Simulation summary

We ran r²SCAN+rVV10 with HSE06 band edges on ZrO₂(001) [P4₂/nmc]/Ca₃VN₃(100) [Cmcm] and found that its valence offset (film less substrate) is -4.37 eV and its conduction offset (film less substrate) is -0.59 eV.

When ZrVSi (001) (P4/nmm, No. 129) (Zr-terminated, with Si beneath) is calculated with r2SCAN meta-GGA, the outer atoms move out from slab middle (Zr) is -0.17 Å.

We ran r²SCAN+U on Cu₄FeTiO₆ (P-1, No. 2) and found that its bulk modulus is 118 GPa.

When Ca₂PdPt₄Ga₃ (P-4m2, No. 115) is calculated with r2SCAN meta-GGA, the resistivity times mean free path along worst axis is 18.7 ×10⁻¹⁶ Ω m².

We ran r2SCAN meta-GGA on Nb₅Mo₄ (I4/mmm, No. 139) and found that its absorption of a small sphere in water (400 to 700 nm) is 11 μm²/μm³ and its absorption of a small sphere in water (700 to 1350 nm) is 3.8 μm²/μm³.

When La5AgPb3 (P63/mcm) is calculated with r2SCAN meta-GGA, the elastic constant (C11) is 95.2 GPa, the elastic constant (C12) is 40.8 GPa, the elastic constant (C13) is 30.8 GPa, the elastic constant (C33) is 67.5 GPa and the elastic constant (C44) is 26.4 GPa.

We ran r2SCAN meta-GGA on Mg₈PtIn₂ (Immm, No. 71) and found that its mean Bader charge (Mg) is 1.43 e, its mean Bader charge (Pt) is -5.00 e and its mean Bader charge (In) is -3.22 e.

We ran r2SCAN meta-GGA on CaZnGe (P4/nmm, No. 129) and found that its volume is 21 Å³/atom.